compound & space group & system & functional & maximum S²σ/τ at 300 K [×10¹⁰ W/(m K² s)] & maximum S²σ/τ at 600 K [×10¹⁰ W/(m K² s)] & maximum S²σ/τ at 900 K [×10¹⁰ W/(m K² s)] \\
\hline
AlAsO3 & R-3, no. 148 & electrons in the conduction band & r²SCAN + spin-orbit coupling & 24 & 45 & 60 \\
MoN3Y & Ama2, no. 40 & p-type conduction & HSE06 + spin-orbit coupling & 31 & 50 & 56 \\